Simulation summary

| crystal | symmetry | theory | result |
|---|---|---|---|
| Nb3Rh2Ir3 | Immm | r2SCAN meta-GGA | niobium 4d occupation number per atom 4.1; E_F-referenced center of mass of the occupied Nb 4d partial DOS -3.02 eV; rhodium 4d occupation number per atom 8.2; E_F-referenced center of mass of the occupied Rh 4d partial DOS -3.01 eV; iridium 5d occupation number per atom 7.9; E_F-referenced center of mass of the occupied Ir 5d partial DOS -3.34 eV |
| lanthanum germanide (La3Ge7) | Cmmm | r2SCAN meta-GGA | lanthanum 5d occupation number per atom 2.3; E_F-referenced center of mass of the occupied La 5d partial DOS -2.70 eV; lanthanum 4f occupation number per atom 0.2; E_F-referenced center of mass of the occupied La 4f partial DOS -1.39 eV; germanium 4s occupation number per atom 1.5; E_F-referenced center of mass of the occupied Ge 4s partial DOS -7.90 eV |